First-principles data

- LaAsTe in Pnma: r2SCAN+rVV10 net moment 0.00 μB/formula unit
- Zn$_{2}$Hf$_{5}$O$_{11}$F$_{2}$ in P1: HSE06 magnetic moment 0.00 μB/formula unit
- Ta2WOs in F-43m: PBE magnetic moment 0.00 μB per formula unit
- NaRhAs in I4/mmm: r²SCAN total spin moment per formula unit 0.00 μB
- Mn$_{2}$FePt$_{2}$CoAl$_{2}$ in P-4m2: vdW-DF-cx (remark: another spin order may be lower) magnetic moment per formula unit 9.01 μB
- MnCoFe2Pd6Ni6 in I4mm: PBEsol (remark: another spin order may be lower) net moment 16.98 μB/formula unit
- Cu$_{2}$ZnAl$_{2}$ in P-3m1: PBEsol total magnetic moment per formula unit 0.00 μB
- CoAl2Si in Cmcm: r²SCAN magnetic moment 0.00 μB per formula unit
- BeTh$_{3}$O$_{7}$ in C222$_{1}$: r²SCAN total spin moment 0.00 μB per formula unit
- Si3B2C3S2 in P3m1: r2SCAN+rVV10 net magnetic moment 0.00 μB per formula unit
- MnNiSb$_{2}$ in P-3m1: r²SCAN magnetic moment 0.00 μB/formula unit
- Na$_{2}$PbI$_{4}$ in Cmmm: r2SCAN+rVV10 M$_{tot}$ per f.u. 0.00 Bohr magnetons